DFT results

Formula	Symmetry	System	Method	Remark	Result
orthorhombic La₂(CN₂)NCl	Cmmm	conduction electrons	HSE06+SOC	-	maximum power factor divided by relaxation time at 300 K with a Seebeck coefficient magnitude of at least 100 μV/K 3.8 ×10¹⁰ W/(m K² s)
Sr2V2O7	C2/m	holes	HSE06+SOC	-	peak τ-scaled power factor σS²/τ at 300 K 8.4 ×10¹⁰ W/(m K² s); peak τ-scaled power factor σS²/τ at 600 K 15 ×10¹⁰ W/(m K² s); peak τ-scaled power factor σS²/τ at 900 K 15 ×10¹⁰ W/(m K² s)
hexagonal rubidium zinc fluoride	-	holes in the valence band	r²SCAN+SOC	The holes are so heavy that they may hop rather than move in bands, which the calculation assumes	peak τ-scaled power factor σS²/τ at 300 K 19 ×10¹⁰ W/(m K² s); peak τ-scaled power factor σS²/τ at 600 K 22 ×10¹⁰ W/(m K² s); peak τ-scaled power factor σS²/τ at 900 K 22 ×10¹⁰ W/(m K² s)
monoclinic CsAu(NH₃)	C2/c	holes in the valence band	HSE06+SOC	-	peak τ-scaled power factor σS²/τ at 300 K 7.1 ×10¹⁰ W/(m K² s); peak τ-scaled power factor σS²/τ at 600 K 13 ×10¹⁰ W/(m K² s); peak τ-scaled power factor σS²/τ at 900 K 18 ×10¹⁰ W/(m K² s)
monoclinic Mg₄ZnO₅	C2/m	holes in the valence band	r²SCAN+SOC	-	peak τ-scaled power factor σS²/τ at 300 K 28 ×10¹⁰ W/(m K² s); peak τ-scaled power factor σS²/τ at 600 K 50 ×10¹⁰ W/(m K² s); peak τ-scaled power factor σS²/τ at 900 K 59 ×10¹⁰ W/(m K² s)
orthorhombic BaMgSnSb₂	Cmc2₁	holes in the valence band	HSE06+SOC	-	peak τ-scaled power factor σS²/τ at 300 K 0.12 ×10¹⁰ W/(m K² s); peak τ-scaled power factor σS²/τ at 600 K 1.4 ×10¹⁰ W/(m K² s); peak τ-scaled power factor σS²/τ at 900 K 4.6 ×10¹⁰ W/(m K² s)
rhombohedral Mg₄TeSe₃	R3m	holes in the valence band	HSE06+SOC	-	peak τ-scaled power factor σS²/τ at 300 K 3.7 ×10¹⁰ W/(m K² s); peak τ-scaled power factor σS²/τ at 600 K 6.4 ×10¹⁰ W/(m K² s); peak τ-scaled power factor σS²/τ at 900 K 8.8 ×10¹⁰ W/(m K² s)
monoclinic C₈H₁₆Au₂N₈Zn	C2/m	holes in the valence band	HSE06+SOC	-	peak τ-scaled power factor σS²/τ at 300 K 28 ×10¹⁰ W/(m K² s); peak τ-scaled power factor σS²/τ at 600 K 41 ×10¹⁰ W/(m K² s); peak τ-scaled power factor σS²/τ at 900 K 50 ×10¹⁰ W/(m K² s)
orthorhombic Mg₂(BO₃)F	Pnma	holes in the valence band	r²SCAN+SOC	The holes are so heavy that they may hop rather than move in bands, which the calculation assumes	peak τ-scaled power factor σS²/τ at 300 K 15 ×10¹⁰ W/(m K² s); peak τ-scaled power factor σS²/τ at 600 K 14 ×10¹⁰ W/(m K² s); peak τ-scaled power factor σS²/τ at 900 K 13 ×10¹⁰ W/(m K² s)
monoclinic La₃AgO₆	P2/m	holes in the valence band	r²SCAN+SOC	The undoped crystal's own electrons and holes change the coefficient by 10 μV/K or more up to 10¹⁸ per cm³ at 900 K, and the second set's often at heavier doping and lower temperature too. Those values hang on the gap, and on giving electrons and holes the same relaxation time. r2SCAN usually makes a gap too narrow. HSE06 gives these bands a gap of 2.47 eV	peak τ-scaled power factor σS²/τ at 300 K 11 ×10¹⁰ W/(m K² s); peak τ-scaled power factor σS²/τ at 600 K 20 ×10¹⁰ W/(m K² s); peak τ-scaled power factor σS²/τ at 900 K 23 ×10¹⁰ W/(m K² s)
monoclinic InGa₂Sb₃	Cc	conduction electrons	r²SCAN+SOC	The undoped crystal's own electrons and holes change the coefficient by 10 μV/K or more up to 10¹⁸ per cm³ at 600 K and up to 10¹⁹ at 900 K, and the second set's often at heavier doping and lower temperature too. Those values hang on the gap, and on giving electrons and holes the same relaxation time. r2SCAN usually makes a gap too narrow. HSE06 gives these bands a gap of 0.40 eV	peak τ-scaled power factor σS²/τ at 300 K 14 ×10¹⁰ W/(m K² s); peak τ-scaled power factor σS²/τ at 600 K 35 ×10¹⁰ W/(m K² s); peak τ-scaled power factor σS²/τ at 900 K 58 ×10¹⁰ W/(m K² s)
foordite tin niobate	-	holes in the valence band	r²SCAN+SOC	-	peak τ-scaled power factor σS²/τ at 300 K 7.2 ×10¹⁰ W/(m K² s); peak τ-scaled power factor σS²/τ at 600 K 15 ×10¹⁰ W/(m K² s); peak τ-scaled power factor σS²/τ at 900 K 20 ×10¹⁰ W/(m K² s)
monoclinic K₂C₂O₄·H₂O	C2/c	holes in the valence band	HSE06+SOC	The holes are so heavy that they may hop rather than move in bands, which the calculation assumes	peak τ-scaled power factor σS²/τ at 600 K 5.0 ×10¹⁰ W/(m K² s); peak τ-scaled power factor σS²/τ at 900 K 4.9 ×10¹⁰ W/(m K² s)
monoclinic Ba₂P₇Cl	P2₁/m	holes in the valence band	HSE06+SOC	-	maximum power factor divided by relaxation time at 300 K with a Seebeck coefficient magnitude of at least 100 μV/K 13 ×10¹⁰ W/(m K² s)
MgMoO4	I41/amd	holes	HSE06+SOC	-	peak τ-scaled power factor σS²/τ at 300 K 31 ×10¹⁰ W/(m K² s); peak τ-scaled power factor σS²/τ at 600 K 52 ×10¹⁰ W/(m K² s); peak τ-scaled power factor σS²/τ at 900 K 59 ×10¹⁰ W/(m K² s)
orthorhombic Cu₂SiSeS₂	Imm2	conduction electrons	r²SCAN+SOC	The undoped crystal's own electrons and holes change the coefficient by 10 μV/K or more up to 10¹⁸ per cm³ at 600 K and up to 10¹⁹ at 900 K, and the second set's often at heavier doping and lower temperature too. Those values hang on the gap, and on giving electrons and holes the same relaxation time. r2SCAN usually makes a gap too narrow. HSE06 gives these bands a gap of 1.26 eV	peak τ-scaled power factor σS²/τ at 300 K 11 ×10¹⁰ W/(m K² s); peak τ-scaled power factor σS²/τ at 600 K 33 ×10¹⁰ W/(m K² s); peak τ-scaled power factor σS²/τ at 900 K 54 ×10¹⁰ W/(m K² s)
MgCd3S4	P-43m	holes	r²SCAN+SOC	-	peak τ-scaled power factor σS²/τ at 300 K 20 ×10¹⁰ W/(m K² s); peak τ-scaled power factor σS²/τ at 600 K 55 ×10¹⁰ W/(m K² s); peak τ-scaled power factor σS²/τ at 900 K 85 ×10¹⁰ W/(m K² s)
Sn3As4	P-43m	electrons	HSE06+SOC	-	peak τ-scaled power factor σS²/τ at 300 K 9.1 ×10¹⁰ W/(m K² s); peak τ-scaled power factor σS²/τ at 600 K 32 ×10¹⁰ W/(m K² s); peak τ-scaled power factor σS²/τ at 900 K 65 ×10¹⁰ W/(m K² s)
triclinic C₁₂H₁₀Cl₂HgN₂O₄	P1̄	conduction electrons	HSE06+SOC	The electrons are so heavy that they may hop rather than move in bands, which the calculation assumes	peak τ-scaled power factor σS²/τ at 300 K 3.9 ×10¹⁰ W/(m K² s); peak τ-scaled power factor σS²/τ at 600 K 7.8 ×10¹⁰ W/(m K² s); peak τ-scaled power factor σS²/τ at 900 K 9.6 ×10¹⁰ W/(m K² s)
orthorhombic Li₃AuS₂	Ibam	holes in the valence band	HSE06+SOC	-	maximum power factor divided by relaxation time at 300 K with a Seebeck coefficient magnitude of at least 100 μV/K 6.8 ×10¹⁰ W/(m K² s)
tetragonal Ca₂ZnN₂	I4/mmm	conduction electrons	r²SCAN+SOC	The undoped crystal's own electrons and holes change the coefficient by 10 μV/K or more up to 10¹⁹ per cm³ at 900 K, and the second set's often at heavier doping and lower temperature too. Those values hang on the gap, and on giving electrons and holes the same relaxation time. r2SCAN usually makes a gap too narrow. HSE06 gives these bands a gap of 1.63 eV	peak τ-scaled power factor σS²/τ at 300 K 21 ×10¹⁰ W/(m K² s); peak τ-scaled power factor σS²/τ at 600 K 40 ×10¹⁰ W/(m K² s); peak τ-scaled power factor σS²/τ at 900 K 59 ×10¹⁰ W/(m K² s)
rhombohedral CdInSbTe	R3m	holes in the valence band	HSE06+SOC	-	peak τ-scaled power factor σS²/τ at 300 K 4.1 ×10¹⁰ W/(m K² s); peak τ-scaled power factor σS²/τ at 600 K 13 ×10¹⁰ W/(m K² s); peak τ-scaled power factor σS²/τ at 900 K 24 ×10¹⁰ W/(m K² s)
orthorhombic MgB₁₂C₂	-	holes in the valence band	r²SCAN+SOC	-	maximum power factor divided by relaxation time at 300 K with a Seebeck coefficient magnitude of at least 100 μV/K 19 ×10¹⁰ W/(m K² s)
tetragonal BaSr₃Bi₂O	I4mm	holes in the valence band	r²SCAN+SOC	The undoped crystal's own electrons and holes change the coefficient by 10 μV/K or more up to 10¹⁹ per cm³ at 900 K, and the second set's often at heavier doping and lower temperature too. Those values hang on the gap, and on giving electrons and holes the same relaxation time. r2SCAN usually makes a gap too narrow. HSE06 gives these bands a gap of 0.68 eV	peak τ-scaled power factor σS²/τ at 300 K 4.7 ×10¹⁰ W/(m K² s); peak τ-scaled power factor σS²/τ at 600 K 9.3 ×10¹⁰ W/(m K² s); peak τ-scaled power factor σS²/τ at 900 K 14 ×10¹⁰ W/(m K² s)